Calculated properties

- KNaPaI6 (P-31c): r²SCAN+rVV10 unit cell volume 802.4 Å³, number of atoms in the cell 18
- tetragonal EuOBr (P4/nmm): r2SCAN volume of the conventional unit cell 129.7 Å³, number of atoms in the cell 6
- MoPd3Ni (C2/c): PBEsol conventional cell volume (Z = 4) 275.1 Å³
- rhombohedral Ca<sub>4</sub>ZnSe<sub>5</sub> (R-3m): LDA conventional cell volume (hexagonal axes) 695.1 Å³, number of formula units Z 3
- monoclinic Mn<sub>20</sub>Si<sub>12</sub>C (P2/m): r2SCAN volume of the unit cell (Z = 1) 402.6 Å³
- Fe4Ge (I4/m): r2SCAN unit cell volume 121.5 Å³, number of atoms in the cell 10
- trigonal Hg<sub>4</sub>SSe<sub>2</sub>Te (P3m1): Stillinger-Weber (force field) unit cell volume 228.6 Å³, number of formula units Z 1
- monoclinic Pd<sub>8</sub>Au<sub>2</sub>Al (C2/m): r2SCAN unit cell volume 334.8 Å³, number of formula units Z 2, volume per atom 15.22 Å³
- tetragonal TaCo<sub>3</sub> (I4/mmm): EAM (force field) unit cell volume (8 atoms) 98.72 Å³, volume per atom 12.34 Å³
- hexagonal BaLaZn<sub>4</sub> (P6/mmm): SG4 volume of the unit cell 146.1 Å³, number of formula units Z 1
- monoclinic Nb<sub>8</sub>CN<sub>7</sub> (C2/m): PBEsol unit cell volume 335.2 Å³, number of formula units Z 2
- AuAg2In3 (Fmm2): PBE unit cell volume 528.8 Å³, number of formula units Z 4, volume per atom 22.03 Å³